{"formula": "Zn5TeSe4", "sg": "I-4m2", "xc": "DFT (r2SCAN)", "shear modulus [GPa]": 28.9, "Young's modulus [GPa]": 74.9, "Poisson ratio": 0.30, "density [g/cm³]": 5.37, "hydrostatic bulk modulus [GPa]": 61.6, "universal anisotropy index": 0.76}
{"formula": "Be₂Si₂BiSb₃", "sg": "C2", "xc": "DFT (PBEsol)", "remark": "doubtful", "static dielectric constant": 15.4}
{"formula": "TmCuZnS₃", "sg": "R3m", "xc": "r2SCAN+rVV10", "volume [Å³ per atom]": 19.3}
{"formula": "C₃H₉O₃NS", "sg": "P2₁2₁2₁", "xc": "r2SCAN+D4", "bulk modulus [GPa]": 18}
{"formula": "BaLaAuTe₂S", "sg": "Cmcm", "xc": "r2SCAN+rVV10", "electron effective mass [electron masses]": 0.50}
{"formula": "Na₆Nb₈O₁₅(PO₄)₅", "sg": "R32", "xc": "hybrid DFT (HSE06)", "calculated band gap [eV]": 0.38}
{"formula": "Li₂Ti₇Nb₆O₃₀", "sg": "P3", "case": "-4.5% uniaxial strain along [1-100]", "xc": "hybrid DFT (HSE06)", "calculated smallest direct gap [eV]": 4.046, "energy relative to the unstrained cell [meV/atom]": 12.53, "uniaxial stress, positive in tension [GPa]": -7.905}
{"formula": "C₁₃H₉NO₅", "sg": "P-1", "xc": "r2SCAN+rVV10", "electron mass (at 8° from b) [m_e]": 4.5, "electron mass (at 10° from the normal to the bc plane) [m_e]": 8.8}
{"formula": "BiTeS4", "sg": "C2", "xc": "r2SCAN+rVV10", "volume [Å³ per atom]": 27.2}
{"formula": "Sc₅Si₂Bi₂", "sg": "Cmce", "xc": "DFT (r2SCAN)", "bulk modulus [GPa]": 73}
{"formula": "GaF3", "sg": "Fd-3m", "xc": "DFT (r2SCAN)", "formation energy [eV per atom]": -2.88, "experiment": "GaF3 (R-3c): formation enthalpy -1163.2 kJ/mol (298 K)"}
{"formula": "Ru₂NbAl", "sg": "P4/mmm", "xc": "DFT (r2SCAN)", "unscreened plasma energy of free electrons [eV]": 3.85, "least unscreened plasma energy over polarisations [eV]": 2.65, "lowest plasmon [eV]": 23.55, "sunlight absorbed by an opaque piece [%]": 47, "daylight through a 10 nm film [%]": 13, "width of hyperbolic range [eV]": 0.00}
{"formula": "BaCaRu₂Ge₂", "sg": "P4mm", "xc": "DFT (r2SCAN)", "bulk modulus [GPa]": 44}
{"formula": "Zr2NbSe6", "sg": "C2/m", "case": "sheet, 2 layers", "xc": "r2SCAN+SOC", "work function [eV]": 5.24}
{"formula": "V2Pd8Ga", "sg": "C2/m", "xc": "DFT (r2SCAN)", "states at the Fermi level [per eV per atom]": 0.74}
{"formula": "Y₃Zn₂Ga₄", "sg": "C2/m", "xc": "DFT (r2SCAN)", "bulk modulus [GPa]": 79}
{"formula": "film of tetragonal RbAlF₄(100) on monoclinic V₂O₅(001)", "xc": "r2SCAN+rVV10", "work of separation [J/m²]": 0.161, "shortest distance across [Å]": 2.92, "interface dipole [eV]": -0.184}
{"formula": "Na₂Yb(CO₃)₂F", "sg": "C2/c", "xc": "r2SCAN shifted to the HSE06 gap", "refractive index at long wavelengths": 1.54, "electronic permittivity": 2.38, "refractive index at 589 nm": 1.56, "birefringence at long wavelengths": 0.064, "birefringence at 589 nm": 0.070, "Abbe number": 47}
{"formula": "Mn₃Rh₄Si", "sg": "I4/mmm", "xc": "r2SCAN with spin–orbit coupling", "magnetic anisotropy constant [MJ/m³]": 0.48, "magnetic anisotropy energy [meV per magnetic atom]": 0.11, "magnetic anisotropy field [T]": 0.85, "magnetic hardness parameter": 0.54, "bound on the energy product [kJ/m³]": 409, "spin magnetisation [T]": 1.43}
{"formula": "K2BiAuCl6", "sg": "P1", "xc": "r2SCAN+rVV10", "electron mass (at 14° from a) [m_e]": 0.83, "electron mass (at 17° from c) [m_e]": 2.0, "electron mass (at 11° from the normal to the ac plane) [m_e]": 2.6}
{"formula": "Ni₆RhPt", "sg": "P4/mmm", "xc": "DFT (r2SCAN)", "states at the Fermi level [per eV per atom]": 1.17}
{"formula": "Hf15ReO32", "sg": "P1", "xc": "DFT (r2SCAN)", "remark": "the magnetic order is undecided", "largest atomic moment [μB]": 1.44, "magnetisation [T]": 0.07, "lead of parallel spins over the best other order [meV per magnetic atom]": 0.0}
{"formula": "Y₃Pd₂Cu", "sg": "P2₁/m", "xc": "DFT (r2SCAN)", "colour CIELAB (L*)": 77, "colour CIELAB (a*)": 0.00, "colour CIELAB (b*)": 10, "colour CIELAB (C*)": 10}
{"formula": "Sc₅AsTe₅", "sg": "C2/m", "case": "neutral missing Sc atom (site 3 of 3), 33-atom cell, from the pure elements", "xc": "DFT (PBEsol)", "formation energy [eV]": 2.17}